{"formula": "MnCrCaP2", "sg": "I-4m2", "xc": "PET-OMat-S (machine-learned potential)", "unit cell volume [Å³]": 158.0, "number of formula units Z": 2}
{"formula": "CdNaRbO2", "sg": "I-4m2", "xc": "r2SCAN", "unit cell volume [Å³]": 185.8, "number of formula units Z": 2}
{"formula": "In4Pd5Ni", "sg": "C2/m", "xc": "PBEsol", "unit cell volume [Å³]": 363.5, "number of formula units Z": 2}
{"formula": "monoclinic lithium metaborate", "xc": "PBEsol", "unit cell volume [Å³]": 149.1, "number of formula units Z": 4, "volume per atom [Å³]": 9.320}
{"formula": "NiLi4Sb2O8", "sg": "P21/c", "xc": "r2SCAN+U", "unit cell volume [Å³]": 765.0, "number of atoms in the cell": 60, "volume per atom [Å³]": 12.75}
{"formula": "MgRb2H4", "sg": "I4/mmm", "xc": "WC", "unit cell volume [Å³]": 240.9, "number of atoms in the cell": 14}
{"formula": "In3Np", "sg": "Pm-3m", "xc": "HSE06", "unit cell volume [Å³]": 99.21, "number of formula units Z": 1}
{"formula": "AlTl2La3", "sg": "C2/m", "xc": "HSE06", "unit cell volume (12 atoms) [Å³]": 363.0}
{"formula": "HgCd4S4Se", "sg": "R3m", "xc": "r2SCAN", "unit cell volume (hexagonal axes) [Å³]": 785.3, "number of formula units Z": 3}
{"formula": "Ge2Bi2Te5", "sg": "P1", "xc": "HSE06", "unit cell volume (9 atoms) [Å³]": 299.4, "volume per atom [Å³]": 33.26}
{"formula": "Al2Au4Mg3", "sg": "C2/m", "xc": "r2SCAN", "unit cell volume [Å³]": 323.6, "number of atoms in the cell": 18}
{"formula": "Ni8WMo", "sg": "P2/m", "xc": "EAM (force field)", "unit cell volume [Å³]": 122.9, "number of formula units Z": 1}
{"formula": "Ca2Hg3Si", "sg": "R-3m", "xc": "PBE", "unit cell volume (hexagonal axes, 18 atoms) [Å³]": 439.6, "volume per atom [Å³]": 24.42}
{"formula": "half-Heusler NiZrGe", "xc": "PET-OMat-S (machine-learned potential)", "unit cell volume [Å³]": 203.1, "number of formula units Z": 4}
{"formula": "Ti2SnBa3O9", "sg": "Cmmm", "xc": "MACE-MPA-0 (machine-learned potential)", "unit cell volume (Z = 2) [Å³]": 407.2}
{"formula": "Rb3Cu8Se6", "sg": "C2/m", "xc": "r2SCAN", "unit cell volume [Å³]": 722.2, "number of atoms in the cell": 34}
{"formula": "Zr4B2SbS", "sg": "P-6m2", "xc": "SevenNet-0 (machine-learned potential)", "unit cell volume (8 atoms) [Å³]": 141.2}
{"formula": "Pu2ScNa3S6", "sg": "C2/m", "xc": "r2SCAN", "unit cell volume [Å³]": 543.4, "number of formula units Z": 2}
{"formula": "BOF", "sg": "Pnma", "xc": "r2SCAN+rVV10", "unit cell volume (Z = 4) [Å³]": 124.1, "volume per atom [Å³]": 10.34}
{"formula": "Sr4MgZn3", "sg": "I41/amd", "xc": "r2SCAN", "unit cell volume [Å³]": 988.7, "number of formula units Z": 4}
{"formula": "RhTiGe", "sg": "Pnma", "xc": "r2SCAN", "unit cell volume [Å³]": 181.0, "number of formula units Z": 4}
{"formula": "In2GeTe4", "sg": "P-3", "xc": "r2SCAN+rVV10", "unit cell volume [Å³]": 1379, "number of formula units Z": 6, "volume per atom [Å³]": 32.84}
{"formula": "PdRb2Cs2Te2Cl2", "sg": "Cmmm", "xc": "rev-vdW-DF2", "unit cell volume (Z = 2) [Å³]": 623.2, "volume per atom [Å³]": 34.62}
{"formula": "CuTi2ZrN", "sg": "P4/mmm", "xc": "PET-OMAD-S (machine-learned potential)", "unit cell volume (5 atoms) [Å³]": 71.42, "volume per atom [Å³]": 14.29}